DFT results

orthorhombic Ca3 Pd2 Rh1 (Cmmm)
functional: r2SCAN
imaginary part of the interband dielectric function at 3 eV: 4.8
imaginary part of the interband dielectric function at 5 eV: 3.9

hexagonal As1 C1 Zr2 (P6$_3$/mmc)
functional: r2SCAN
imaginary part of the interband dielectric function at 0.5 eV: 14
imaginary part of the interband dielectric function at 0.75 eV: 7.7
imaginary part of the interband dielectric function at 1 eV: 9.8
imaginary part of the interband dielectric function at 1.25 eV: 9.3
imaginary part of the interband dielectric function at 1.5 eV: 13
imaginary part of the interband dielectric function at 2 eV: 14